Computed values

Compound	Symmetry	Method	Result
Sc₂SnN	#194	r2SCAN+SOC	volume of the conventional unit cell (Z = 2) 135.4 Å³
RuCo₂	#140	PBEsol	cell volume V (Z = 4) 149.9 Å³
Au₉In₂Sn	#164	r²SCAN	volume of the unit cell 223.7 Å³; number of atoms in the cell 12
La2Cu3Pd3Al	P1	r²SCAN	volume of the unit cell (9 atoms) 163.8 Å³
Mo6SnSi	P4/mmm	PBEsol	unit cell volume (8 atoms) 123.3 Å³; volume per atom 15.41 Å³
KB₆	#221	MS2	unit-cell volume (7 atoms) 73.99 Å³; volume per atom 10.57 Å³
Tl₂PbF₂I₄	#139	SevenNet-l3i5 (machine-learned potential)	unit cell volume 622.6 Å³; number of formula units Z 2; volume per atom 34.59 Å³
HfZrO₄	#7	PBE	cell volume 138.1 Å³; number of atoms in the cell 12